BiBrCl2 (Immm)
functional: r2SCAN+D4
total magnetic moment per formula unit: 0.00 μB

Zr₂Co₂Pb (Cmmm)
functional: r2SCAN
total magnetic moment per formula unit: 0.00 μB

Cu₂RuTe₃ (Cmc2₁)
functional: r2SCAN+rVV10
total magnetic moment per formula unit: 0.00 μB

MoCdInF6 (P312)
functional: HISS
remark: another spin order may be lower
total magnetic moment per formula unit: 3.00 μB

TiTaWSb (Pmmm)
functional: r2SCAN
total magnetic moment per formula unit: 0.00 μB

Nb₇Mn₆ (R3̄m)
functional: r2SCAN
remark: doubtful: two programs disagree under PBEsol; other calculations of this phase find no net moment
total magnetic moment per formula unit: 10.85 μB

BaCo₂NbN₃ (P4̄m2)
functional: r2SCAN
total magnetic moment per formula unit: 0.00 μB

nickel thiogallate (C2/m)
functional: B3LYP
total magnetic moment per formula unit: 0.00 μB

Ru₂WO₆ (P2₁/c)
functional: r2SCAN
remark: the magnetic order is undecided
total magnetic moment per formula unit: 0.48 μB

Ba3SbO6 (P21/c)
functional: r2SCAN
total magnetic moment per formula unit: 1.0 μB

KBaRu₂O₈ (C2/m)
functional: r2SCAN
total magnetic moment per formula unit: 3.0 μB

HfPd₆Tl (P6̄m2)
functional: r2SCAN
total magnetic moment per formula unit: 0.00 μB

HfAs (Cmcm)
functional: rev-vdW-DF2
total magnetic moment per formula unit: 0.00 μB

KMn₅O₁₀ (P2₁/c)
functional: r2SCAN+U
remark: the magnetic order is undecided
total magnetic moment per formula unit: 16.0 μB

Ir₂Pt₃ (R3̄m)
functional: r2SCAN
total magnetic moment per formula unit: 0.00 μB

CsYHgSe3 (Cmcm)
functional: r2SCAN+rVV10
total magnetic moment per formula unit: 0.00 μB